DFT results

With GGA-PBEsol, we obtain for the gallium aluminum arsenide GaAl5As6 in C222 a unit cell volume (Z = 2) of 549.4 Å³. Calculations on intermetallic SrPt3In2 in P6/mmm with SCAN yield a unit cell volume (Z = 1) of 121.6 Å³.